Values from experiment

| formula | cell volume, experimental |
|---|---|
| Sb2NiO4 (Pb3O4 type, P42/mbc, Z = 4) | 412.1 Å³, or 14.72 Å³ per atom |